| Formula | Symmetry | Case | Method | Remark | Result |
|---|---|---|---|---|---|
| La2AuSn3 | Fmmm | - | r²SCAN | - | spectral width of the hyperbolic regime 0.00 eV; mean imaginary dielectric constant ε₂ due to interband transitions at wavelengths of 800 to 2500 nm 30 |
| PdRb2O2 | Cmc2_1 | - | r²SCAN | - | volume 18.4 Å³ per atom |
| Zn4Co2Sc | I4/mmm | - | r²SCAN+SOC | - | magnetocrystalline anisotropy energy per unit volume 0.26 MJ/m³; magnetic anisotropy energy (MAE) 0.077 meV per magnetic atom |
| Cs2S3 | Cmc2_1 | - | r²SCAN+SOC | The undoped crystal's own electrons and holes change the coefficient by 10 μV/K or more up to 10¹⁸ per cm³ at 900 K, and the second set's often at heavier doping and lower temperature too. Those values hang on the gap, and on giving electrons and holes the same relaxation time. r2SCAN usually makes a gap too narrow. HSE06 gives these bands a gap of 2.41 eV; The holes are so heavy that they may hop rather than move in bands, which the calculation assumes | intrinsic Seebeck coefficient at 900 K -914 uV/K |
| filled skutterudite Ru4EuSb12 | - | - | PBEsol | - | volume 23.4 Å³ per atom |
| Ru3VTa4 | Pmmm | - | r²SCAN | - | DOS(E_F) 0.50 per eV per atom |
| Fe5Si | P-3m1 | - | r²SCAN | - | reflectance at 450 nm 47 %; reflectance at 550 nm 51 %; reflectance at 633 nm 61 %; reflectance at 650 nm 62 % |
| Sb4Te3SeBr4 | P3m1 | - | MACE-MPA-0+D3(BJ) (machine-learned potential) | - | formation energy per atom -0.49 eV per atom |
| Ho3As2S | Immm | - | r²SCAN | - | volume 22.9 Å³ per atom |
| Ga3Cr4Hf | P4/mmm | - | PBEsol | without LO-TO splitting | maximum zone-center phonon frequency (no LO-TO splitting) 255 cm⁻¹ |
| Pt4Ni7 | P-1 | - | r²SCAN | metallic, and in good metals electrons carry most of the heat | B/G 2.43; v_l 4.80 km/s; v_t 2.47 km/s; Debye sound velocity v_D 2.77 km/s; Debye temp. 355 K; glass limit of κ_lat 1.0 W m-1 K-1 |
| PtRhSr | Imma | (101) facet, a half layer of Rh termination above Sr | r²SCAN | - | WF 2.34 eV |
| BiPt10Y | Pmmm | - | r²SCAN | - | Y 4d PDOS at E_F (states/eV/Y atom) 0.25; Pt 5d PDOS at E_F (states/eV/Pt atom) 0.62; Bi 6s PDOS at E_F (states/eV/Bi atom) 0.010; Bi 6p PDOS at E_F (states/eV/Bi atom) 0.50 |
| Bi2O2Se(112) on a WSe2(0001) substrate | - | - | r²SCAN+rVV10 with HSE06 band edges | - | band offset VBM(film) − VBM(substrate) -0.17 eV |
| MoMnGe | I4/mmm | - | r²SCAN | - | volume 14.7 Å³ per atom |
| NiAgCl4 | P2/m | - | r²SCAN+U+rVV10 | - | average electron effective mass 1.90 m_e |